According to r²SCAN, CsPr(CO3)2 in P-1 has an ω_max of 1592 1/cm, an average phonon frequency ⟨ω⟩ of 514 1/cm, a Debye temp. (from avg. phonon frequency) of 986 K, a widest phononic band gap of 340 1/cm, a zero-point energy of 95.6 meV per atom and a cV(298 K) of 0.415 kJ/(kg K). At the r²SCAN level, orthorhombic FrO6SbTe in Imma shows an average volume per atom of 15.0 Å³/atom. According to r²SCAN, MnIr4Ga3 in Pmmm has an absolute local spin moment on Mn including SOC of 3.88 Bohr magnetons. According to r²SCAN, MnCoGe in P-62m has a resistivity–mean free path product along the worst axis of 20.8 ×10⁻¹⁶ Ω m² and a current spin polarization of 84 %. According to HSE06, CuSnO(AsO4) in C2/c has a calculated smallest valence-to-conduction band separation at the same k-point of 0.96 eV, a calculated band gap including spin-orbit coupling of 0.70 eV and a calculated smallest same-k valence-to-conduction gap with SOC of 0.92 eV. According to r²SCAN, orthorhombic B2C3Th2 in Pnnm has an ω_max of 1388 1/cm, an average phonon frequency ⟨ω⟩ of 441 1/cm, a Debye temp. (from avg. phonon frequency) of 845 K, a widest phononic band gap of 241 1/cm, a zero-point energy of 81.9 meV per atom and a cV(298 K) of 0.234 kJ/(kg K). According to HSE06, Pb in place of Ge or Si at the interface of Si0.75Ge0.25 on Si(110) (1.19×10¹⁴ per cm²) (remark: the alloy is an ordered stand-in) has a relative energy E_rel on an interior Si lattice site (main interface site taken as zero) of 0.02 eV, an E_rel (substitutional, Si atomic layer 2, main interface site = 0) of 0.01 eV, a ΔE vs. main interface site (Si site, atomic layer 1 of Si) of 0.00 eV and an E(Si site, bulk Si0.75Ge0.25) − E(main interface site) of 0.03 eV. According to r²SCAN+U+rVV10, rhombohedral BiNi2O6Ti in R-3 (remark: the magnetic order is undecided) has a maximum local magnetic moment of 1.70 Bohr magnetons, a μ0M of 0.00 T and an energy change from FM to the most stable non-FM ordering of -14 meV per magnetic atom. According to r²SCAN, rhombohedral Ga3MgSc4 in R-3m has an average volume per atom of 19.4 Å³/atom. According to r²SCAN+U, monoclinic Ba3Co4O12Sr in Pm has a hole eff. mass (b direction) of 1.8 m_e and a hole mass along the a-axis of 3.9 m_e. According to r²SCAN+rVV10 with HSE06 band edges, hydrogen in an interstitial position in trigonal Ge3Se2Te in P3m1 (in the growth that favours it most) has a formation energy in the +1 charge state with the Fermi level at the valence band maximum of 1.19 eV, a formation energy in the 0 charge state with the Fermi level at the valence band maximum of 1.78 eV and a formation energy in the -1 charge state with the Fermi level at the valence band maximum of 1.95 eV. According to r²SCAN, a random alloy of Ti2In0.75Al0.25N in P63/mmc has a heat of formation of -1.23 eV/atom. According to EAM (force field), tetragonal CoNi5 in P4/mmm (remark: without LO-TO splitting) has a top zone-centre optical mode of 319 1/cm. At the r²SCAN level, tetragonal GaIr2Sc3 in P4/mmm shows a G-modulus of 42.8 GPa, an elastic modulus (E) of 116 GPa, a Poisson's coefficient ν of 0.36, a density of 9.46 g/cm³, a B of 133 GPa and a universal anisotropy index A^U of 6.1. At the r²SCAN+rVV10 level, orthorhombic Br8Li3Os in C222 shows an absolute local spin moment on Os including SOC of 1.50 Bohr magnetons. According to r²SCAN+U, pyrochlore O7V2Y2 has an avg. Bader vol. (Y) of 11.9 Å^3, an avg. Bader vol. (V) of 7.0 Å^3 and an avg. Bader vol. (O) of 12.5 Å^3.